Formula  Method  Remark  Result
K0.5Ag0.5TaO3/Ba0.5Pb0.5Zr0.5Ge0.5O3 on PbSn0.75Ti0.25O3(001)  a dielectric-dependent hybrid + spin-orbit coupling  -  valence band offset (first layer relative to the second layer) -0.242 eV; theoretical bandgap of the first layer 3.562 eV; theoretical bandgap of the second layer 4.459 eV
β-(Al0.25Ga0.75)2O3/β-Al1.5In0.25Ga0.25O3 interface grown on β-Al1.5In0.25Ga0.25O3(001)  a dielectric-dependent hybrid + spin-orbit coupling  this method failed a lab check: barrier for holes  valence band offset (first layer relative to the second layer) 0.269 eV
YScO3/Sr0.5Pb0.5SnO3 on NdScO3(001)  a dielectric-dependent hybrid + spin-orbit coupling  -  valence band offset (first layer relative to the second layer) -0.439 eV; theoretical bandgap of the first layer 6.420 eV; theoretical bandgap of the second layer 3.345 eV
ZnCdS (37.5% Zn)/AlPSb (25% Sb) interface grown on GaAs(110)  HSE06 + spin-orbit coupling  -  valence band offset (first layer relative to the second layer) -1.31 eV; theoretical bandgap of the first layer 2.44 eV; theoretical bandgap of the second layer 1.54 eV
Ge/Si0.5625Ge0.3125Sn0.125 interface grown on Ge(001)  HSE06 + spin-orbit coupling  -  valence band offset (first layer relative to the second layer) 0.283 eV; theoretical bandgap of the first layer 0.716 eV; theoretical bandgap of the second layer 0.767 eV
PbHfO3/PbZr0.25Sn0.75O3 interface grown on PrScO3(001)  a dielectric-dependent hybrid + spin-orbit coupling  -  valence band offset (first layer relative to the second layer) 0.345 eV; theoretical bandgap of the first layer 3.424 eV; theoretical bandgap of the second layer 3.399 eV
In0.25Al0.75P/Ge on MgS0.9375Te0.0625(110)  HSE06 + spin-orbit coupling  -  valence band offset (first layer relative to the second layer) -1.443 eV; theoretical bandgap of the first layer 2.091 eV; theoretical bandgap of the second layer 0.573 eV
AlAsP (31.25% P)/MgSTe (12.5% Te) interface grown on Ge(110)  HSE06 + spin-orbit coupling  -  valence band offset (first layer relative to the second layer) 1.204 eV; theoretical bandgap of the first layer 1.984 eV; theoretical bandgap of the second layer 3.439 eV